Simulation summary

ordered Ca2Sb0.5As0.5 (P4/mmm) by HSE06 hybrid DFT -> wavenumber of the lowest-lying optical phonon at the Brillouin zone centre (negative if imaginary) 98.42 cm-1
Zr2V3Si (zirconium vanadium silicide) (P6_3/mmc) by r2SCAN meta-GGA -> Re εr at 633 nm wavelength -1.6, imaginary dielectric function ε2(633 nm) 22